{"compound": "V-phase Mg2Cu6Al5", "method": "r²SCAN", "remark": "metallic, and in good metals electrons carry most of the heat", "Pugh's ratio B/G": 1.65, "v_l [km s⁻¹]": 6.31, "transverse acoustic velocity [km s⁻¹]": 3.65, "average elastic wave velocity v_m [km s⁻¹]": 4.05, "Debye temperature θ_D [K]": 499, "minimum phonon thermal conductivity [W/(m·K)]": 1.3}
{"compound": "Ca4NiCo3Si8O24", "space_group": "P1", "method": "r2SCAN+U", "Pugh's ratio B/G": 1.84, "v_l [km s⁻¹]": 7.42, "transverse acoustic velocity [km s⁻¹]": 4.17, "average elastic wave velocity v_m [km s⁻¹]": 4.64, "Debye temperature θ_D [K]": 619, "minimum phonon thermal conductivity [W/(m·K)]": 1.8}
{"compound": "Sr5Ca5Sb6", "space_group": "Amm2", "method": "r2SCAN+rVV10", "Pugh's ratio B/G": 1.42, "v_l [km s⁻¹]": 4.12, "transverse acoustic velocity [km s⁻¹]": 2.48, "average elastic wave velocity v_m [km s⁻¹]": 2.74, "Debye temperature θ_D [K]": 254, "minimum phonon thermal conductivity [W/(m·K)]": 0.49}
{"compound": "Sc6Ni2In", "space_group": "Immm", "method": "r²SCAN", "remark": "metallic, and in good metals electrons carry most of the heat", "Pugh's ratio B/G": 2.38, "v_l [km s⁻¹]": 5.15, "transverse acoustic velocity [km s⁻¹]": 2.67, "average elastic wave velocity v_m [km s⁻¹]": 2.99, "Debye temperature θ_D [K]": 325, "minimum phonon thermal conductivity [W/(m·K)]": 0.78}
{"compound": "monazite-type YPO4", "method": "r²SCAN", "Pugh's ratio B/G": 2.06, "v_l [km s⁻¹]": 7.08, "transverse acoustic velocity [km s⁻¹]": 3.84, "average elastic wave velocity v_m [km s⁻¹]": 4.29, "Debye temperature θ_D [K]": 568, "minimum phonon thermal conductivity [W/(m·K)]": 1.6}
{"compound": "TaNbV2O6", "space_group": "R3", "method": "r2SCAN+U", "Pugh's ratio B/G": 2.57, "v_l [km s⁻¹]": 6.28, "transverse acoustic velocity [km s⁻¹]": 3.18, "average elastic wave velocity v_m [km s⁻¹]": 3.57, "Debye temperature θ_D [K]": 473, "minimum phonon thermal conductivity [W/(m·K)]": 1.4}
{"compound": "Y6Ir2O", "space_group": "P21/c", "method": "r²SCAN", "remark": "metallic, and in good metals electrons carry most of the heat", "Pugh's ratio B/G": 2.67, "v_l [km s⁻¹]": 3.96, "transverse acoustic velocity [km s⁻¹]": 1.98, "average elastic wave velocity v_m [km s⁻¹]": 2.22, "Debye temperature θ_D [K]": 230, "minimum phonon thermal conductivity [W/(m·K)]": 0.54}
{"compound": "Nb3Co5B2", "space_group": "P4/mbm", "method": "r²SCAN", "remark": "metallic, and in good metals electrons carry most of the heat", "Pugh's ratio B/G": 2.36, "v_l [km s⁻¹]": 6.65, "transverse acoustic velocity [km s⁻¹]": 3.46, "average elastic wave velocity v_m [km s⁻¹]": 3.88, "Debye temperature θ_D [K]": 510, "minimum phonon thermal conductivity [W/(m·K)]": 1.5}
{"compound": "Nb5Au4Si4", "space_group": "I4/m", "method": "r²SCAN", "remark": "metallic, and in good metals electrons carry most of the heat", "Pugh's ratio B/G": 2.73, "v_l [km s⁻¹]": 5.01, "transverse acoustic velocity [km s⁻¹]": 2.49, "average elastic wave velocity v_m [km s⁻¹]": 2.79, "Debye temperature θ_D [K]": 327, "minimum phonon thermal conductivity [W/(m·K)]": 0.86}
{"compound": "C14H11N2O11Tb", "space_group": "P-1", "method": "r2SCAN+rVV10", "Pugh's ratio B/G": 2.04, "v_l [km s⁻¹]": 4.48, "transverse acoustic velocity [km s⁻¹]": 2.44, "average elastic wave velocity v_m [km s⁻¹]": 2.72, "Debye temperature θ_D [K]": 380, "minimum phonon thermal conductivity [W/(m·K)]": 1.1}
{"compound": "LaFeIrSi2", "space_group": "I-4m2", "method": "r²SCAN", "remark": "metallic, and in good metals electrons carry most of the heat", "Pugh's ratio B/G": 1.66, "v_l [km s⁻¹]": 5.01, "transverse acoustic velocity [km s⁻¹]": 2.90, "average elastic wave velocity v_m [km s⁻¹]": 3.21, "Debye temperature θ_D [K]": 370, "minimum phonon thermal conductivity [W/(m·K)]": 0.90}
{"compound": "C11H9CuIN3O", "space_group": "P-1", "method": "r2SCAN+rVV10", "Pugh's ratio B/G": 3.27, "v_l [km s⁻¹]": 2.85, "transverse acoustic velocity [km s⁻¹]": 1.33, "average elastic wave velocity v_m [km s⁻¹]": 1.50, "Debye temperature θ_D [K]": 196, "minimum phonon thermal conductivity [W/(m·K)]": 0.59}